{"formula": "IrTeSe2", "sg": "P1, No. 1", "xc": "DFT-r2SCAN", "400–700 nm absorption cross section per volume of a sphere in water in the small-particle limit [μm²/μm³]": 9.9, "700–1350 nm absorption cross section per volume of a sphere in water in the small-particle limit [μm²/μm³]": 2.1}
{"formula": "Ca3AgGa3Sn2", "sg": "P-62m", "xc": "DFT-r2SCAN", "400–700 nm absorption cross section per volume of a sphere in water in the small-particle limit [μm²/μm³]": 15, "700–1350 nm absorption cross section per volume of a sphere in water in the small-particle limit [μm²/μm³]": 4.1}
{"formula": "Au6AlGe2", "sg": "C2/m, No. 12", "xc": "DFT-r2SCAN", "400–700 nm absorption cross section per volume of a sphere in water in the small-particle limit [μm²/μm³]": 14, "700–1350 nm absorption cross section per volume of a sphere in water in the small-particle limit [μm²/μm³]": 3.3}
{"formula": "TiNiGa", "sg": "P-62m, No. 189", "xc": "DFT-r2SCAN", "400–700 nm absorption cross section per volume of a sphere in water in the small-particle limit [μm²/μm³]": 11, "700–1350 nm absorption cross section per volume of a sphere in water in the small-particle limit [μm²/μm³]": 3.1}
{"formula": "Sr2Rh5As4", "sg": "Fmmm, No. 69", "xc": "DFT-r2SCAN", "400–700 nm absorption cross section per volume of a sphere in water in the small-particle limit [μm²/μm³]": 18, "700–1350 nm absorption cross section per volume of a sphere in water in the small-particle limit [μm²/μm³]": 7.2}
{"formula": "VNiPt2", "sg": "I4/mmm", "xc": "DFT-r2SCAN", "400–700 nm absorption cross section per volume of a sphere in water in the small-particle limit [μm²/μm³]": 7.4, "700–1350 nm absorption cross section per volume of a sphere in water in the small-particle limit [μm²/μm³]": 3.1}
{"formula": "Sc3NiIn", "sg": "P63/mmc", "xc": "DFT-r2SCAN", "400–700 nm absorption cross section per volume of a sphere in water in the small-particle limit [μm²/μm³]": 16, "700–1350 nm absorption cross section per volume of a sphere in water in the small-particle limit [μm²/μm³]": 5.5}
{"formula": "Sc3AsSe2", "sg": "Immm, No. 71", "xc": "DFT-r2SCAN", "400–700 nm absorption cross section per volume of a sphere in water in the small-particle limit [μm²/μm³]": 13, "700–1350 nm absorption cross section per volume of a sphere in water in the small-particle limit [μm²/μm³]": 23}
{"formula": "Ca2Mg", "sg": "P4/mmm", "xc": "DFT-r2SCAN", "400–700 nm absorption cross section per volume of a sphere in water in the small-particle limit [μm²/μm³]": 48, "700–1350 nm absorption cross section per volume of a sphere in water in the small-particle limit [μm²/μm³]": 4.8}
{"formula": "ScHfCuZn", "sg": "P4mm", "xc": "DFT-r2SCAN", "400–700 nm absorption cross section per volume of a sphere in water in the small-particle limit [μm²/μm³]": 18, "700–1350 nm absorption cross section per volume of a sphere in water in the small-particle limit [μm²/μm³]": 6.6}
{"formula": "ScNiPtIn", "sg": "F-43m, No. 216", "xc": "DFT-r2SCAN", "400–700 nm absorption cross section per volume of a sphere in water in the small-particle limit [μm²/μm³]": 22, "700–1350 nm absorption cross section per volume of a sphere in water in the small-particle limit [μm²/μm³]": 6.4}
{"formula": "Au2TiIn", "sg": "Fm-3m", "xc": "DFT-r2SCAN", "400–700 nm absorption cross section per volume of a sphere in water in the small-particle limit [μm²/μm³]": 12, "700–1350 nm absorption cross section per volume of a sphere in water in the small-particle limit [μm²/μm³]": 5.5}
{"formula": "Pt4Cu5Al", "sg": "P-1, No. 2", "xc": "DFT-r2SCAN", "400–700 nm absorption cross section per volume of a sphere in water in the small-particle limit [μm²/μm³]": 17, "700–1350 nm absorption cross section per volume of a sphere in water in the small-particle limit [μm²/μm³]": 5.1}
{"formula": "HfAgGa", "sg": "P-6m2", "xc": "DFT-r2SCAN", "400–700 nm absorption cross section per volume of a sphere in water in the small-particle limit [μm²/μm³]": 15, "700–1350 nm absorption cross section per volume of a sphere in water in the small-particle limit [μm²/μm³]": 4.6}
{"formula": "HfCoB4", "sg": "Pbam, No. 55", "xc": "DFT-r2SCAN", "400–700 nm absorption cross section per volume of a sphere in water in the small-particle limit [μm²/μm³]": 15, "700–1350 nm absorption cross section per volume of a sphere in water in the small-particle limit [μm²/μm³]": 6.0}
{"formula": "Ag3Zn4", "sg": "I4/mmm, No. 139", "xc": "DFT-r2SCAN", "400–700 nm absorption cross section per volume of a sphere in water in the small-particle limit [μm²/μm³]": 14, "700–1350 nm absorption cross section per volume of a sphere in water in the small-particle limit [μm²/μm³]": 2.4}
{"formula": "Ir2CuSi", "sg": "Fm-3m, No. 225", "xc": "DFT-r2SCAN", "400–700 nm absorption cross section per volume of a sphere in water in the small-particle limit [μm²/μm³]": 17, "700–1350 nm absorption cross section per volume of a sphere in water in the small-particle limit [μm²/μm³]": 6.8}
{"formula": "ScGa2Al3", "sg": "C2/c, No. 15", "xc": "DFT-r2SCAN", "400–700 nm absorption cross section per volume of a sphere in water in the small-particle limit [μm²/μm³]": 7.9, "700–1350 nm absorption cross section per volume of a sphere in water in the small-particle limit [μm²/μm³]": 2.7}
{"formula": "LaSc5Rh4", "sg": "P4/mmm", "xc": "DFT-r2SCAN", "400–700 nm absorption cross section per volume of a sphere in water in the small-particle limit [μm²/μm³]": 24, "700–1350 nm absorption cross section per volume of a sphere in water in the small-particle limit [μm²/μm³]": 5.6}
{"formula": "Y4GaPS2", "sg": "P2/m, No. 10", "xc": "DFT-r2SCAN", "400–700 nm absorption cross section per volume of a sphere in water in the small-particle limit [μm²/μm³]": 20, "700–1350 nm absorption cross section per volume of a sphere in water in the small-particle limit [μm²/μm³]": 9.7}
{"formula": "Zr4AlC2P", "sg": "P-6m2", "xc": "DFT-r2SCAN", "400–700 nm absorption cross section per volume of a sphere in water in the small-particle limit [μm²/μm³]": 13, "700–1350 nm absorption cross section per volume of a sphere in water in the small-particle limit [μm²/μm³]": 5.9}
{"formula": "SrCaAg2", "sg": "Amm2", "xc": "DFT-r2SCAN", "400–700 nm absorption cross section per volume of a sphere in water in the small-particle limit [μm²/μm³]": 43, "700–1350 nm absorption cross section per volume of a sphere in water in the small-particle limit [μm²/μm³]": 6.8}
{"formula": "SrPt4Zn8", "sg": "I4/mmm, No. 139", "xc": "DFT-r2SCAN", "400–700 nm absorption cross section per volume of a sphere in water in the small-particle limit [μm²/μm³]": 27, "700–1350 nm absorption cross section per volume of a sphere in water in the small-particle limit [μm²/μm³]": 4.1}
{"formula": "La2ZnGa7", "sg": "P-4m2, No. 115", "xc": "DFT-r2SCAN", "400–700 nm absorption cross section per volume of a sphere in water in the small-particle limit [μm²/μm³]": 11, "700–1350 nm absorption cross section per volume of a sphere in water in the small-particle limit [μm²/μm³]": 3.6}